Simulation summary

Q: What does r2SCAN+U give for Li₂Mn₃GaO₈ in C2/m, no. 12?
A: The unit cell volume (28 atoms) is 279.7 Å³.

Q: What does TPSSh give for InGa₅P₃Sb₃ in P3m1, no. 156?
A: The unit cell volume is 306.3 Å³, the number of formula units Z is 1 and the volume per atom is 25.52 Å³.

Task: estimate the r2SCAN result for La3Pd2Al9 in Immm.
Answer: unit cell volume 571.8 Å³, number of atoms in the cell 28 and volume per atom 20.42 Å³

Task: estimate the rVV10 result for Hf2TiSe6 in C2/m.
Answer: unit cell volume (Z = 2) 445.5 Å³

Task: estimate the PBEsol result for InGaAlSb3 in P3m1.
Answer: unit cell volume 184.9 Å³ and number of formula units Z 1

Q: What does SevenNet-0 (machine-learned potential) give for RbYbSe2 in R-3m (remark: doubtful: it relaxed to a cell whose proportions differ from the given one's by over 8%)?
A: The unit cell volume (hexagonal axes) is 394.7 Å³, the number of formula units Z is 3 and the volume per atom is 32.89 Å³.

Task: estimate the PBE0 result for Li₂Be(CO₃)₂ in C2, no. 5.
Answer: unit cell volume 208.3 Å³, number of formula units Z 2 and volume per atom 9.470 Å³

Q: What does PET-OMat-S (machine-learned potential) give for Ti₃W₂Al in P4/mmm, no. 123?
A: The unit cell volume is 97.22 Å³ and the number of formula units Z is 1.